{"formula": "intermetallic Ca₂ZnGa", "sg": "Fm3̄m", "xc": "WC", "ΔE_f [eV per atom]": -0.36}
{"formula": "RbBaAs", "sg": "P63/mmc", "xc": "HSE06", "ΔE_f [eV per atom]": -0.86}
{"formula": "lanthanum aluminum germanide (La₃Al₄Ge₂)", "sg": "C2/m", "xc": "OFR2", "remark": "doubtful: it includes the strain energy of another functional's geometry", "ΔE_f [eV per atom]": -0.70}
{"formula": "NaLiSeO₄", "sg": "I4̄", "xc": "PBEsol", "ΔE_f [eV per atom]": -1.43}
{"formula": "NbSnPt2Se8", "sg": "P2/m", "xc": "r2SCAN+rVV10", "ΔE_f [eV per atom]": -0.51}
{"formula": "Ta5Al3", "sg": "C2/m", "xc": "r²SCAN", "ΔE_f [eV per atom]": -0.27}
{"formula": "intermetallic YSc₃Ag₂", "sg": "Pmc2₁", "xc": "r²SCAN", "ΔE_f [eV per atom]": -0.19}
{"formula": "intermetallic Sr₃Pt", "sg": "P6₃22", "xc": "r²SCAN", "ΔE_f [eV per atom]": -0.57}
{"formula": "platinum silicide (Pt₃Si₂)", "sg": "P3̄m1", "xc": "SCAN", "ΔE_f [eV per atom]": -0.67}
{"formula": "magnesium cadmium zinc selenide (Mg₂CdZnSe₄)", "sg": "I4̄2m", "xc": "r2SCAN+rVV10", "ΔE_f [eV per atom]": -1.11}
{"formula": "ZrWTe4", "sg": "P-1", "xc": "r2SCAN+rVV10", "ΔE_f [eV per atom]": -0.58}
{"formula": "Ga8SbAs7", "sg": "F-43m", "xc": "r²SCAN", "ΔE_f [eV per atom]": -0.41}
{"formula": "Ba6P3N", "sg": "R-3", "xc": "r2SCAN+rVV10", "ΔE_f [eV per atom]": -1.06}
{"formula": "intermetallic MgZrAl₂", "sg": "P4/mmm", "xc": "r²SCAN", "ΔE_f [eV per atom]": -0.41}
{"formula": "Co₂₁Ga₀.₅Hf₁.₅B₆", "sg": "Fm3̄m", "case": "random solid solution", "xc": "r²SCAN", "ΔE_f [eV per atom]": -0.19}
{"formula": "intermetallic Sc₅Mg₃", "sg": "P4/mmm", "xc": "r²SCAN", "ΔE_f [eV per atom]": -0.03}
{"formula": "Sc₂GeS₃", "sg": "P3̄m1", "xc": "r²SCAN", "ΔE_f [eV per atom]": -1.40}
{"formula": "Sn₂PbSiO₈", "sg": "Imm2", "xc": "LDA", "remark": "doubtful: it includes the strain energy of another functional's geometry", "ΔE_f [eV per atom]": -1.97}
{"formula": "intermetallic Ni₂RhIn", "sg": "F4̄3m", "xc": "r²SCAN", "ΔE_f [eV per atom]": -0.06}
{"formula": "strontium gallium aluminum sulfide (SrGaAlS₄)", "sg": "P4/nbm", "xc": "PET-OMat-S (machine-learned potential)", "ΔE_f [eV per atom]": -1.31}
{"formula": "cadmium zinc sulfide (Cd₄Zn₃S₇)", "sg": "Imm2", "xc": "r2SCAN+D3(BJ)", "ΔE_f [eV per atom]": -0.91}
{"formula": "Na2ScIn3Te6", "sg": "I4/mcm", "xc": "r2SCAN+rVV10", "ΔE_f [eV per atom]": -0.75}
{"formula": "hafnium ruthenium iodide (HfRuI₆)", "sg": "P3̄1m", "xc": "r2SCAN+rVV10", "ΔE_f [eV per atom]": -0.69}
{"formula": "lithium magnesium gallium oxide (LiMgGaO₃)", "sg": "Imm2", "xc": "PBEsol", "ΔE_f [eV per atom]": -2.28}
{"formula": "Ti2Al2C", "sg": "P-3m1", "xc": "r2SCAN+D4", "ΔE_f [eV per atom]": -0.61}
{"formula": "indium titanium sulfide (In₂TiS₃)", "sg": "P2₁/m", "xc": "rev-vdW-DF2", "ΔE_f [eV per atom]": -0.94}
{"formula": "Ca3Cu2Be2P4", "sg": "P-3m1", "xc": "PBEsol", "ΔE_f [eV per atom]": -0.81}
{"formula": "indium titanium sulfide (InTi₃S₆)", "sg": "R3̄", "xc": "r²SCAN", "ΔE_f [eV per atom]": -1.38}
{"formula": "CaBeSbH", "sg": "P3m1", "xc": "PBEsol", "ΔE_f [eV per atom]": -0.61}
{"formula": "Fr₃Sb₅O₉", "sg": "P31m", "xc": "r2SCAN+rVV10", "ΔE_f [eV per atom]": -1.52}
{"formula": "MgCdZnS3", "sg": "P63mc", "xc": "r2SCAN+rVV10", "ΔE_f [eV per atom]": -1.16}
{"formula": "scandium molybdenum oxide (ScMoO₃)", "sg": "R3c", "xc": "r2SCAN+U", "ΔE_f [eV per atom]": -2.91}